At the r2SCAN+rVV10 level, Ag1 Al1 Mg2 Te4 (I-42m) shows a phonon thermal conductivity κph in the direction where it is highest, from the Boltzmann equation with r2SCAN at 300 K of 2.72 W/m-K.